Calculated properties

## cubic Ta<sub>3</sub>In (space group Pm-3n, cubic)
DFT-r2SCAN results
unit-cell volume (8 atoms): 148.8 Å³
volume per atom: 18.59 Å³

## trigonal Ga<sub>4</sub>Te<sub>2</sub>SeS (space group P3m1, trigonal)
PBE+D3(BJ) results
volume of the conventional unit cell: 211.5 Å³
number of formula units Z: 1

## monoclinic CaY<sub>2</sub>Te<sub>3</sub>Se (space group Pm, monoclinic)
PET-OMat-S (machine-learned potential) results
volume of the conventional unit cell (Z = 1): 231.5 Å³

## rock-salt PbSe
DFT-PBE results
unit-cell volume: 239.3 Å³
number of formula units Z: 4
volume per atom: 29.91 Å³

## tetragonal BaAg<sub>2</sub>GaGe (space group P4/nmm, tetragonal)
DFT (LDA) results
cell volume V (10 atoms): 217.9 Å³
volume per atom: 21.79 Å³

## orthorhombic SiGe (space group Pmm2, orthorhombic)
PBE+SOC results
unit-cell volume: 177.0 Å³
number of formula units Z: 4
volume per atom: 22.12 Å³

## Li3Sn (space group P63/mmc)
DFT-r2SCAN results
unit cell volume (Z = 2): 163.0 Å³

## monoclinic NaFeS<sub>2</sub> (space group C2/m, monoclinic)
DFT-PBEsol results
remark: not the ground state; doubtful
cell volume: 293.3 Å³
number of atoms in the cell: 16
volume per atom: 18.33 Å³